Simulation summary

| Crystal | Symmetry | Theory | Result |
|---|---|---|---|
| Pd₇ZnBi₂As₂ | C2/m | r2SCAN | states at the Fermi level per eV per atom of its element (Pd 4d) 0.24; states at the Fermi level per eV per atom of its element (Zn 3d) 0.010; states at the Fermi level per eV per atom of its element (Bi 6s) 0.032; states at the Fermi level per eV per atom of its element (Bi 6p) 0.64; states at the Fermi level per eV per atom of its element (As 4s) 0.042; states at the Fermi level per eV per atom of its element (As 4p) 0.52 |
| CeGaSe2 | P21/m | r2SCAN | energy above hull 63 meV/atom; cohesive energy 4.47 eV/atom; density 6.23 g/cm³ |